With r2SCAN, we obtain for Ba2TaN3 (C2/c) a formation energy of -1.32 eV per atom.